AM05 predicts that orthorhombic MnPtNi4 (space group Cmmm) (+1.5% uniaxial strain parallel to [100]) has a D(E) averaged from about 0.2 eV below to about 0.2 eV above EF of 1.156 states/eV per atom, a spin polarization near the Fermi level of -44.72 % and a highest spin moment of any atom of 3.368 Bohr magnetons.